crystal, space group, system, functional, remark, result, experiment
InSnSiN3, Pmn21, -, r2SCAN+rVV10, -, D_calc 5.90 g/cm³; formation energy with respect to competing phases 94 meV atom⁻¹; crystal binding energy relative to isolated atoms 4.70 eV per atom, -
Cs2PdF6, Fm-3m, -, r²SCAN, -, hull distance 0.0 meV atom⁻¹; crystal binding energy relative to isolated atoms 3.55 eV per atom; D_calc 4.41 g/cm³, -
La4CoPt3, Pmm2, -, r²SCAN, -, density of states at the Fermi level 0.67 per eV per atom, -
NiPd4Zn, P4/mmm, -, r²SCAN, -, largest sphere-integrated spin magnetisation 1.12 μB, -
Lu2BiTe, R-3m, -, r²SCAN, -, N(E) within ~0.2 eV of E_F 0.392 states/eV per atom; ⟨v_F⟩ 6.697 10⁵ m/s, -
CaGa2Se2Te2, Cccm, -, GGA-PBEsol, doubtful, low-frequency dielectric constant 15.5, -
Nb2Mn3Ni, P63/mmc, -, r²SCAN, -, D_calc 7.96 g/cm³; formation energy with respect to competing phases 22 meV atom⁻¹; crystal binding energy relative to isolated atoms 4.63 eV per atom; D(E_F) 0.95 per eV per atom, -
Ti3Nb2Si4, P21/c, -, r²SCAN, -, unscreened free-electron (Drude) plasma energy 1.97 eV; lowest bare plasma energy over all polarisations 1.92 eV; energy of the lowest-lying plasmon 19.23 eV; Q_LSP (−ε′/ε″) at 633 nm 0.03; solar absorptance at zero transmittance 44 %; VLT (10 nm film) 27 %, -
NbVCr, Imma, -, r²SCAN, -, real part of the dielectric constant at a wavelength of 633 nm 5.2; imaginary dielectric function ε_2(633 nm) 41, -
AgBSe2, P21, -, r²SCAN, -, principal EFG component V_zz at the Ag site -10.1 ×10²¹ V/m²; asymmetry parameter η of the Ag EFG tensor 0.24; principal EFG component V_zz at the B site 2.30 ×10²¹ V/m²; asymmetry parameter η of the B EFG tensor 0.25; modulus of the boron nuclear quadrupole coupling e²Qq/h 2.26 MHz; highest pure quadrupole resonance frequency of boron 1.14 MHz, -
InAlS2, C2/c, -, r2SCAN with spin–orbit coupling, "The undoped crystal's own electrons and holes change the coefficient by 10 μV/K or more up to 10¹⁸ per cm³ at 600 K and up to 10¹⁹ at 900 K, and the second set's often at heavier doping and lower temperature too. Those values hang on the gap, and on giving electrons and holes the same relaxation time. r2SCAN usually makes a gap too narrow. HSE06 gives these bands a gap of 0.92 eV", intrinsic carrier density at 600 K 6.8e+16 per cm³; intrinsic carrier density at 900 K 1.2e+18 per cm³, -
TaZnAl2, I4/mmm, -, MS2, -, heat of formation -0.20 eV per atom, -
IrNi4, I4/m, "(110) surface, 11.9 Å film", HSE, -, N(E) within ~0.2 eV of E_F 0.225 states/eV per atom; spin polarization near the Fermi level 3.26 %; largest single-site spin moment (m_max) 1.123 μB, -
Rb2PbSe2O8, R-3m, -, SevenNet-l3i5 (machine-learned potential), -, atomic volume 17.4 Å³ per atom, -
Fr3YS3, C2/m, -, r2SCAN+rVV10, -, hull distance 59 meV atom⁻¹; D_calc 4.91 g/cm³; E_form (SOC) -1.670 eV per atom, -
KTiNbO5 (001) surface, Pnma, -, r2SCAN+rVV10, -, surface energy γ 0.40 J/m², -
tetragonal Pd4Se(001)/cubic Sc4C3(100), -, -, r2SCAN+rVV10, -, shortest interfacial contact distance 1.97 Å, -
LiNiAmF6, P-31c, -, r2SCAN+U, -, energy offset ΔE to the next same-spin valence band 0.00 eV; E_VBM − E_VBM(opposite spin) 2.38 eV, -
rock-salt LaSb, Fm-3m, -, r2SCAN+rVV10, -, bulk/shear modulus ratio 1.70; longitudinal sound velocity 4.06 km/s; transverse speed of sound 2.33 km/s; Debye sound velocity v_D 2.59 km/s; Θ_D 236 K; minimal lattice thermal conductivity (k_min) 0.45 W m⁻¹ K⁻¹, Debye temperature 211 K
Sr2NiPd3Sn4, P-4m2, -, r²SCAN, -, plasma energy 4.81 eV; rms band velocity at the Fermi level 6.53 ×10⁵ m/s; bulk resistivity × electron mean free path 14.2 ×10⁻¹⁶ Ω m²; smallest intraband plasma frequency 3.18 eV; highest plasma frequency ω_p in any direction 5.45 eV; ρλ product along the best axis 10.9 ×10⁻¹⁶ Ω m², -
YFeGa, P4/nmm, -, r²SCAN, -, N(E) within ~0.2 eV of E_F 0.569 states/eV per atom, -
cubic YPd3(111)/antifluorite Mg2Si(111), -, -, r2SCAN+rVV10, this method failed a lab check: work of separation, work of separation per unit area 1.88 J/m², -
rhombohedral AgInO2(01-12)/cubic BAs(110), -, -, r2SCAN+rVV10 with HSE06 band edges, -, band offset VBM(AgInO2) − VBM(BAs) -1.33 eV; band offset CBM(AgInO2) − CBM(BAs) -1.47 eV, -
La2Se5, Cmcm, -, r2SCAN+rVV10, -, reflectivity at 450 nm 19 %; reflectivity at 550 nm 56 %; reflectivity at 633 nm 64 %; reflectivity at 650 nm 65 %, -